Task: estimate the r²SCAN+rVV10 with HSE06 band edges result for P42/mnm GeO2(110) on Fm-3m CsH(110), fit 2.
Answer: valence band step from CsH to GeO$_{2}$ -2.86 eV and conduction band step from CsH to GeO$_{2}$ -2.34 eV

Q: What does r²SCAN+rVV10 with HSE06 band edges give for monoclinic La$_{2}$Si$_{2}$O$_{7}$ (001) covered by tetragonal LaCuOS (001)?
A: The valence band step from La$_{2}$Si$_{2}$O$_{7}$ to LaCuOS is 2.63 eV and the conduction band step from La$_{2}$Si$_{2}$O$_{7}$ to LaCuOS is -1.46 eV.

Q: What does r²SCAN+rVV10 with HSE06 band edges give for rhombohedral MgTiO$_{3}$ (10$\bar{1}$4) covered by tetragonal CuBSe$_{2}$ (110)?
A: The valence band step from MgTiO$_{3}$ to CuBSe$_{2}$ is 3.33 eV and the conduction band step from MgTiO$_{3}$ to CuBSe$_{2}$ is 0.411 eV.

Q: What does r²SCAN+rVV10 with HSE06 band edges give for tetragonal Bi$_{2}$O$_{2}$Se (101) covered by cubic CeO$_{2}$ (111)?
A: The valence band step from Bi$_{2}$O$_{2}$Se to CeO$_{2}$ is -2.40 eV.

Task: estimate the r²SCAN+rVV10 with HSE06 band edges result for monoclinic ScNbO$_{4}$ (110) covered by perovskite GdGaO$_{3}$ (100) (remark: 4f levels left out).
Answer: valence band step from ScNbO$_{4}$ to GdGaO$_{3}$ -0.998 eV and conduction band step from ScNbO$_{4}$ to GdGaO$_{3}$ -0.310 eV

Q: What does r²SCAN+rVV10 with HSE06 band edges give for cubic CaO (100) covered by cubic BeS (110), fit 2?
A: The valence band step from CaO to BeS is 1.49 eV and the conduction band step from CaO to BeS is 0.259 eV.

Task: estimate the r²SCAN+rVV10 with HSE06 band edges result for cubic PbTe (100) covered by tetragonal ZrO$_{2}$ (001).
Answer: valence band step from PbTe to ZrO$_{2}$ -3.80 eV

Q: What does r²SCAN+rVV10 with HSE06 band edges give for I41/amd TiO2(101) on Fm-3m CaF2(111)?
A: The valence band step from CaF$_{2}$ to TiO$_{2}$ is 2.43 eV and the conduction band step from CaF$_{2}$ to TiO$_{2}$ is -3.47 eV.

Task: estimate the r²SCAN+rVV10 with dielectric-dependent hybrid r²SCAN band edges result for tetragonal AgGaSe$_{2}$ (110) covered by tetragonal CdSiAs$_{2}$ (110), fit 3 (remark: this method missed its lab check).
Answer: valence band step from AgGaSe$_{2}$ to CdSiAs$_{2}$ 0.54 eV and conduction band step from AgGaSe$_{2}$ to CdSiAs$_{2}$ 0.48 eV

Q: What does r²SCAN+rVV10 with HSE06 band edges give for tetragonal Ca$_{4}$As$_{2}$O (101) covered by wurtzite-stannite Cu$_{2}$MgSiSe$_{4}$ (010)?
A: The valence band step from Ca$_{4}$As$_{2}$O to Cu$_{2}$MgSiSe$_{4}$ is -0.74 eV and the conduction band step from Ca$_{4}$As$_{2}$O to Cu$_{2}$MgSiSe$_{4}$ is -0.48 eV.

Q: What does r²SCAN+rVV10 with HSE06 band edges give for hexagonal WSe$_{2}$ (0001) covered by rhombohedral Sr$_{2}$NI (10$\bar{1}$4)?
A: The valence band step from WSe$_{2}$ to Sr$_{2}$NI is 0.56 eV and the conduction band step from WSe$_{2}$ to Sr$_{2}$NI is 1.94 eV.

Task: estimate the r²SCAN+rVV10 with dielectric-dependent hybrid r²SCAN band edges result for tetragonal AlInAs$_{2}$ (100) [zincblende (110)] covered by zinc-blende BeTe (110), fit 3 (remark: this method missed its lab check).
Answer: valence band step from AlInAs$_{2}$ to BeTe -0.38 eV and conduction band step from AlInAs$_{2}$ to BeTe 0.75 eV